Simulation summary

Compound	Space group	Theory	Average Bader volume of Bi [Å^3]	Average Bader volume of O [Å^3]	Average Bader volume of F [Å^3]
O₂BiF₆	P1̄, No. 2	r²SCAN+rVV10	11.6	10.6	14.8